First-principles data

According to r2SCAN+rVV10, the TaN(10-10) (P-62m)/LaScO3(001) interface has a shortest distance across of 2.04 Å and an interface dipole of 1.65 eV.
According to sX-LDA, BaSiF6 (space group R-3) (on the lattice of SrSiF6) has a computed smallest direct gap of 10.29 eV and a median energy of the optical transitions of 19.81 eV.
At the r2SCAN+U+rVV10 level, the manganese iron oxide MnFe3O5 (space group Cmcm, #63) (remark: the magnetic order is undecided) shows a net moment of 0.0 μB/atom.
At the r²SCAN level, the barium platinum titanium oxide Ba2PtTiO6 (space group Fm-3m, #225) (at 600 K) shows a cubic forces at classical thermal displacements percent of harmonic of 22, a four phonon percent of heat carrying phonons scattering of 9 and a tunnelling percent of conductivity of 16.
According to r²SCAN, the Hf-Mn-Co compound Hf8MnCo2 (space group C2/m, #12) has an energy of formation of -0.1 eV/atom.
According to r²SCAN, the Cu-Au-Al compound CuAu3Al (space group C2/m, #12) has a computed band gap with spin-orbit coupling of 0.00 eV.
According to r2SCAN+rVV10, the TiN(100)/CuGaO2(01-12) interface (remark: this method failed a lab check: work of separation) has a work of separation of 1.80 J/m².
According to r²SCAN, the (10-11) surface of SrPdAu4 (space group P-6m2) (ending in half a plane of Pd over Au and, on the other side, ending in half a plane of Pd over SrAu2) has a mean surface energy of 1.04 J/m² and a mean tensile surface stress averaged over directions of 1.0 N/m.
According to r²SCAN, the Mo-Ni-Au compound MoNiAu2 (space group P4mm, #99) has a states at Fermi level with spin-orbit coupling of 0.71 per eV per atom.
According to r²SCAN, the strontium lithium oxide SrLi2O2 (space group I4_1/amd, #141) has a mean electron mass of 0.47 m_e.
According to r²SCAN, the calcium iron silicide CaFeSi2 (space group P2_1/m, #11) has a largest spin moment within a sphere of 1.91 μB.
According to r²SCAN, Mg3In4 (space group I4/mmm) has a permittivity at 633 nm (ε1) of -38 and a permittivity at 633 nm (ε2) of 19.
At the r²SCAN level, the rubidium potassium calcium fluoride RbKCaF4 (space group I4mm, #107) shows an energy above hull of 33 meV/atom, a cohesive energy of 4.49 eV/atom and a density of 3.01 g/cm³.
At the r2SCAN+rVV10 level, Ba4TeSeI2 (space group P2/m, #10) shows an interband ε2 (0.5 eV) of 9.9, an interband ε2 (0.75 eV) of 4.2, an interband ε2 (1 eV) of 1.7, an interband ε2 (1.25 eV) of 0.94, an interband ε2 (1.5 eV) of 0.70 and an interband ε2 (2 eV) of 0.55.
At the r2SCAN+rVV10 level, the TiN(100)/Au(100) interface shows a work of separation of 1.68 J/m², a shortest distance across of 2.75 Å and a contact potential of -2.33 eV.
At the r2SCAN+rVV10 level, Ti(HAsO4)2·H2O (space group P2_1/c, #14) shows a nearest neighbours (H–O) of 0.97 Å, a nearest neighbours (As–O) of 1.67 Å and a nearest neighbours (Ti–O) of 1.93 Å.